{"compound": "Ag4Ca7Si4", "space_group": "Imm2, #44", "method": "r2SCAN meta-GGA", "volume of the unit cell (30 atoms) [Å³]": 736.5, "volume per atom [Å³]": 24.55}
{"compound": "Sr4SbNbO8", "space_group": "C2/m", "method": "SevenNet-l3i5 (machine-learned potential)", "volume of the unit cell [Å³]": 453.3, "number of formula units Z": 2}
{"compound": "Si6H12N3OP", "space_group": "R3m", "method": "rVV10", "volume of the unit cell (hexagonal axes) [Å³]": 851.0, "number of formula units Z": 3, "volume per atom [Å³]": 12.33}
{"compound": "Co2NbSb2Y", "space_group": "Pmn2_1, #31", "method": "r2SCAN meta-GGA", "volume of the unit cell [Å³]": 228.7, "number of atoms in the cell": 12, "volume per atom [Å³]": 19.06}
{"compound": "AsHgK", "space_group": "P6_3/mmc, #194", "method": "r2SCAN+rVV10", "volume of the unit cell (6 atoms) [Å³]": 173.8, "volume per atom [Å³]": 28.96}
{"compound": "AgAs3O6", "space_group": "P2/m, #10", "method": "HSE06 hybrid DFT", "volume of the unit cell (Z = 1) [Å³]": 134.5}
{"compound": "CaAgP", "space_group": "P63/mmc", "method": "PBEsol+D3(BJ)", "volume of the unit cell (Z = 2) [Å³]": 114.6}
{"compound": "Ca4Pd3", "space_group": "C2/m", "method": "r2SCAN meta-GGA", "volume of the unit cell [Å³]": 365.4, "number of atoms in the cell": 14}
{"compound": "AlInP2", "space_group": "Pmm2, #25", "method": "r2SCAN meta-GGA", "volume of the unit cell [Å³]": 275.2, "number of atoms in the cell": 12}
{"compound": "AgAl2Au4Cu", "space_group": "R-3m, #166", "method": "MACE-MPA-0 (machine-learned potential)", "volume of the unit cell (hexagonal axes) [Å³]": 393.4, "number of atoms in the cell": 24}
{"compound": "Li6Al5NbO12", "space_group": "R3m", "method": "r2SCAN meta-GGA", "volume of the unit cell (hexagonal axes, 72 atoms) [Å³]": 596.2}
{"compound": "TaTi", "space_group": "Pm-3m", "method": "MACE-MPA-0 (machine-learned potential)", "volume of the unit cell [Å³]": 34.71, "number of atoms in the cell": 2}